Simulation summary

DFT (LDA) gives Sc2InN3 in I4/mmm (+1.5% biaxial strain in the (001) plane, other dimensions held) a mean electron mass of 0.30 electron masses. DFT-PBEsol predicts that NbW3 in Pm-3m has a density of 16.24 g/cm³, a mean distance to the nearest neighbour of 2.856 Å, a lattice constant a of 4.039 Å and a mean distance from the W site to its 12 nearest neighbours of 2.856 Å. r²SCAN+U predicts that Li3V2O5 in P1 has a calculated least direct gap of 0.87 eV. r²SCAN+rVV10 predicts that Ba2PdTiO6 in Fm-3m has a net moment of 0.00 μB per atom.